Computed values

HfRh2Zn [P4/mmm] by r2SCAN -> volume of the unit cell 60.04 Å³, number of formula units Z 1